crystal	symmetry	method	computed least direct gap [eV]
HfTa<sub>3</sub>O<sub>6</sub>	R-3	HSE06	2.21